SnSb2S2Te2 (space group R3m) by LDA => G_Hill 25.93 GPa, VRH Young's modulus 65.38 GPa, stiffness matrix element C11 95.86 GPa, stiffness matrix element C12 30.59 GPa, stiffness matrix element C13 30.61 GPa, stiffness matrix element C33 51.91 GPa
Hf5ZrC3O2 (space group P1, #1) by MACE-MPA-0 (machine-learned potential) => G_Hill 105.5 GPa, VRH Young's modulus 269.6 GPa, maximum phonon frequency at Γ (simulation cell) 517.8 cm-1, enthalpy of mixing ΔH_mix from the C2/m end members Zr6C3O2 and Hf6C3O2 -0.357 meV atom⁻¹, Voigt-Reuss-Hill Poisson ratio ν_VRH 0.278, polycrystalline P-wave velocity 5.361 km/s